Simulation summary

According to r2SCAN with HSE06 band edges, a Sc antisite on the La site in La2ScAlO6 (P2_1/c) (at the defect's most favorable μ limit) has a formation energy (EF = Eg/2) of 1.60 eV.
At the r2SCAN with HSE06 band edges level, a Be vacancy defect in BeCN2 (I-42d) (assuming phase equilibrium with the bulk decomposition products) shows a formation energy (EF = Eg/2) of 2.31 eV.
At the r2SCAN+rVV10 with HSE06 band edges level, an Al antisite on the In site in Ag2InAlTe4 (I-4) (at the defect's most favorable μ limit) shows a formation energy (EF = Eg/2) of 0.05 eV.
At the r2SCAN+rVV10 with HSE06 band edges level, a Sc atom occupying a Mg lattice site in YMgAlSe4 (Imma) (at the defect's most favorable μ limit) (remark: Its formation energy is below zero at every Fermi level, so either the crystal takes up this defect in bulk, or a competing phase that would limit it isn't listed) shows a formation energy (EF = Eg/2) of -0.99 eV.
At the r2SCAN with HSE06 band edges level, a Ca vacancy defect in CaMg3(CO3)4 (R32) (at the defect's most favorable μ limit) (remark: further charges may be stable) shows a formation energy (EF = Eg/2) of -0.18 eV.
According to r2SCAN with HSE06 band edges, an Y atom occupying a Mg lattice site in alpha-PbO2-type magnesium fluoride (at the defect's most favorable μ limit) (remark: further charges may be stable) has a formation energy (EF = Eg/2) of -1.35 eV.
According to r2SCAN with HSE06 band edges, a F atom occupying an O lattice site in Sc3GaO6 (R-3) (at (0.03, 0.21, 0.4), Wyckoff 18f, defect E_form minimized over allowed chemical potentials) has a formation energy (EF = Eg/2) of 0.16 eV.
According to r2SCAN+rVV10 with HSE06 band edges, Al on Sb's site in Cs3Al2Sb3 (P21/m) (site 2e at 0.32 0.25 0.46, in the growth that favours it most) has a formation energy (EF = Eg/2) of 1.31 eV.
According to r2SCAN+rVV10 with HSE06 band edges, F on Se's site in ScInSe2 (R3m) (site 3a at 0 0 0.4, in the growth that favours it most) (remark: further charges may be stable) has a formation energy (EF = Eg/2) of 0.99 eV.
At the r2SCAN+rVV10 with HSE06 band edges level, a Cu vacancy defect in Cu2CdSiTe2Se2 (Fmm2) (at the defect's most favorable μ limit) shows a formation energy (EF = Eg/2) of -0.04 eV.
At the r2SCAN with HSE06 band edges level, a Nd vacancy defect in Nd10S19 (P4_2/n) (at (0.06, 0.15, 0.9), Wyckoff 8g, synthesis conditions most conducive to this defect) shows a formation energy (EF = Eg/2) of 2.08 eV.
According to r2SCAN with HSE06 band edges, Al on Ga's site in Cu2GaAlSe4 (I-42m) (in the growth that favours it most) has a formation energy (EF = Eg/2) of -0.01 eV.
At the r2SCAN with HSE06 band edges level, a Si atom occupying a Ge lattice site in Ge(SO3)2 (P2_1/c) (at the defect's most favorable μ limit) (remark: further charges may be stable) shows a formation energy (EF = Eg/2) of 0.62 eV.
According to r2SCAN+rVV10 with HSE06 band edges, a Se vacancy defect in Se2S (C2) (at the defect's most favorable μ limit) (remark: From another starting structure this defect rearranged the whole cell, so a lower form exists, its energies are upper limits, and its levels may be wrong) has a formation energy (EF = Eg/2) of 1.12 eV.
According to r2SCAN+rVV10 with HSE06 band edges, a Hg vacancy defect in ordered Mg0.5Hg0.5Se (P-4m2) (at the defect's most favorable μ limit) (remark: further charges may be stable) has a formation energy (EF = Eg/2) of 1.83 eV.
At the r2SCAN+rVV10 with HSE06 band edges level, an As atom occupying a Se lattice site in antifluorite sodium selenide (at the defect's most favorable μ limit) shows a formation energy (EF = Eg/2) of 0.87 eV.
At the r2SCAN+rVV10 with HSE06 band edges level, a N atom occupying a S lattice site in potassium bismuth sulfide (KBiS2) (R-3m) (at the defect's most favorable μ limit) (remark: further charges may be stable) shows a formation energy (EF = Eg/2) of 3.20 eV.
According to r2SCAN with HSE06 band edges, an O vacancy defect in moganite (silica) (C2/c) (at (0.21, 0.43, 0.69), Wyckoff 8f, defect E_form minimized over allowed chemical potentials) (remark: further charges may be stable) has a formation energy (EF = Eg/2) of 1.14 eV.
According to r2SCAN with HSE06 band edges, interstitial H in K3P6N11 (P4132) (in the growth that favours it most) has a formation energy (EF = Eg/2) of 1.42 eV.
At the r2SCAN+rVV10 with HSE06 band edges level, O vacancy in Te2O3F2 (P-1) (site 2i at 0.39 0.15 0.07, in the growth that favours it most) (remark: further charges may be stable) shows a formation energy (EF = Eg/2) of 1.28 eV.
At the r2SCAN with HSE06 band edges level, a P vacancy defect in Ca2P2S6 (P2_1/c) (at the defect's most favorable μ limit) shows a formation energy (EF = Eg/2) of 1.70 eV.
According to r2SCAN with HSE06 band edges, an O vacancy defect in YBO2Se (Cmc2_1) (at (0, 0.03, 0.08) on Wyckoff site 4a, growth optimized to form this defect) has a formation energy (EF = Eg/2) of 1.40 eV.
At the r2SCAN with HSE06 band edges level, a Mg antisite on the Ga site in CuMg2GaSe4 (I-42m) (at the defect's most favorable μ limit) (remark: further charges may be stable) shows a formation energy (EF = Eg/2) of 0.25 eV.
At the r2SCAN+rVV10 with HSE06 band edges level, H in an interstitial position in Sr3GeO (Pnma) (at the defect's most favorable μ limit) shows a formation energy (EF = Eg/2) of 1.00 eV.